First-principles data

DFT-r2SCAN run on Mn2Be3B2 (Cmmm) finished: atomic volume = 8.3 Å³/atom
DFT-r2SCAN run on BaPdAg (C2/m) finished: theoretical VBM–CBM gap = 0.00 eV
DFT (LDA) run on aluminum diboride (P6/mmm), uniaxial strain ε = +1% along [0001] finished: lowest optical phonon frequency at Γ (imaginary shown as negative) = 292.1 cm^-1
DFT-r2SCAN run on A-lanthanum oxide, complex of a Hf atom occupying a La lattice site and a Si atom occupying a La lattice site (Hf_La–Si_La) (remark: the host may rearrange around Hf_La–Si_La(+4)) finished: metastable ε(3+/4+) − Ev = -0.03 eV
r2SCAN+U shifted to the HSE06 gap run on CrPa(PO4)2 (C2/m) finished: long-wavelength refractive index = 1.77, optical dielectric constant = 3.13, real part of the complex refractive index at 589 nm = 1.79, birefringence Δn at long wavelengths = 0.078, Δn at 589 nm = 0.082, reciprocal dispersive power = 46
the study of a defect (r2SCAN, against HSE06's band edges) run on CaAl2Si2-type BaCd2As2, H in an interstitial position (H_i) finished: formation energy of the defect with the Fermi level at mid-gap, under growth conditions that favour it = 1.49 eV
DFT-PBEsol run on Li2Ni2Si (R-3m) finished: shear modulus = 66 GPa, Young's modulus (Y) = 157 GPa
DFT-r2SCAN run on CuCrTe2 (R3m) finished: atomic volume = 23.9 Å³/atom
DFT-r2SCAN run on Cu2AuGaSe4 (I-42m) finished: bandgap calculated with spin–orbit coupling (SOC) = 0.00 eV
r2SCAN+rVV10 run on Ba3Bi4O (P2_1/c) finished: C11 = 40.6 GPa, C12 = 18.0 GPa, C13 = 24.5 GPa, C22 = 37.2 GPa, C23 = 31.3 GPa, C33 = 48.3 GPa
DFT-r2SCAN run on Y3CoAg (P-1) finished: theoretical VBM–CBM gap = 0.00 eV
r2SCAN+rVV10 run on C10H6AgNO2 (C2/c) finished: shear modulus = 7.4 GPa, Young's modulus (Y) = 19.9 GPa, Poisson's ratio = 0.35, density = 2.33 g cm⁻³, bulk modulus of elasticity = 17.3 GPa, universal elastic anisotropy (AU) = 8.4
DFT-r2SCAN run on NaLi2BO3 (P2_1/c) finished: bulk elastic modulus = 69 GPa
DFT-r2SCAN run on dicesium potassium hexacyanoferrate(III) (P2_1/c) finished: E_f = -0.20 eV per atom
DFT-r2SCAN run on anti-CdI2-type dititanium oxide, at 300 kelvin (remark: metallic, and in good metals electrons carry most of the heat; the lattice part leaves out scattering by electrons, so may be too high) finished: electronic contribution to the thermal conductivity at 300 K (Wiedemann–Franz law) = 38 W/m-K, κ_lat (a axis) = 49 W/m-K, κL along b = 49 W/m-K, κL,c = 27 W/m-K
DFT-HSE06 run on Cs2PtF4Cl2 (I4/mmm), (100) slab, 7.0 Å thick finished: mean nearest-neighbor separation = 2.307 angstrom, slab thickness between the outermost nuclei = 6.042 angstrom, shortest nearest-neighbor distance = 1.946 angstrom